Calculated properties

Hf2ZrCo9 (space group R-3m), (01-15) surface | DFT (r2SCAN) | E_surf 2.45 J m⁻²
MnPdF4 (space group R-3), (10-11) surface | r2SCAN+U | E_surf 0.69 J m⁻²
NaCaPbInSe4 (space group C2/c), (20-1) surface | DFT (r2SCAN) (remark: perhaps lowered by a distortion) | E_surf 0.46 J m⁻²
CaIr2Si2 (space group I4/mmm), (101) surface, ending in Si over Ir | DFT (r2SCAN) | E_surf 1.99 J m⁻²
Hf4Ru5In (space group P4/mmm), (001) surface | DFT (r2SCAN) | E_surf 2.01 J m⁻²
8H-zinc sulfide, (11-21) surface | DFT (r2SCAN) | E_surf 0.64 J m⁻²
CdIn4Sb4Se (space group R3m), (10-11) surface | r2SCAN+rVV10 | E_surf 0.64 J m⁻²
IrAsTe (space group P213), (100) surface | r2SCAN+rVV10 | E_surf 1.41 J m⁻²
Sn2Te5 (space group C2/m), (001) surface, outermost layer a half layer of Te, subsurface Te and Sn | r2SCAN+rVV10 | E_surf 0.28 J m⁻²
Fe5Al4Si (space group P4/mmm), (105) surface, outermost layer Fe5Al4Si, subsurface Fe5Al4Si | DFT (r2SCAN) | E_surf 1.84 J m⁻²
MgPd3O7 (space group R-3), (0001) surface | DFT (r2SCAN) | E_surf 0.28 J m⁻²
Pd5Zn2Si (space group Pbam), (100) surface, 8.1 Å thick film | r2SCAN+D3(BJ) (remark: doubtful: it includes the strain energy of another functional's geometry) | E_surf 1.91 J m⁻²
Ba3Zn2(BO3)3F (space group Pnma), (010) surface | DFT (r2SCAN) | E_surf 0.74 J m⁻²
K2Hf3Pd9As3P4 (space group P-6), (10-10) surface | r2SCAN+rVV10 | E_surf 0.98 J m⁻²
WPtAu (space group P4/nmm), (100) surface, 4.2 Å thick film | EAM (force field) | E_surf 2.14 J m⁻²
Sn5O6 (space group Cc), (510) surface | DFT (r2SCAN) | E_surf 0.42 J m⁻²
Zr3Co8Al (space group R3m), (02-21) surface | DFT (r2SCAN) | E_surf 2.38 J m⁻²
SrCaTi2O6 (space group Cmcm), (201) surface | DFT (r2SCAN) | E_surf 1.22 J m⁻²
Ag2ZnSnTe2S2 (space group Fmm2), (111) surface | r2SCAN+rVV10 | E_surf 0.45 J m⁻²
SnSi8C (space group R3m), (11-20) surface, 3.8 Å thick film | hybrid DFT (HSE06) (remark: doubtful: it includes the strain energy of another functional's geometry) | E_surf 0.71 J m⁻²
Mg15GaSi15BAs32 (space group P1), (011) surface | DFT (r2SCAN) (remark: may be polar) | E_surf 0.72 J m⁻²
RuSb2O6 (space group P42/mnm), (211) surface | DFT (r2SCAN) | E_surf 0.48 J m⁻²
Li13Cr3Mn2Si10HF10 (space group P4mm), (110) surface, non-spin-polarized | DFT (r2SCAN) | E_surf 0.97 J m⁻²
L12 Cu3Au, (110) surface | DFT (r2SCAN) | E_surf 1.54 J m⁻²